Calculated properties

At the r2SCAN level, cubic Ge$_{20}$Si$_{3}$ (Pm$\bar{3}$n) shows a net spin moment of 0.0 μB per atom.